| Crystal | Space group | Functional | Formation energy [eV atom⁻¹] |
|---|---|---|---|
| AgPSe | Pnma | PBEsol | -0.03 |